{"formula": "Pd4NiCo5Fe2", "sg": "Cm", "xc": "HSE06", "remark": "doubtful: it includes the strain energy of another functional's geometry", "energy of mixing ΔE_mix (reference states: Fe2Co5Ni5 and Fe2Co5Pd5, both in space group C2/m) [meV per atom]": 11.05}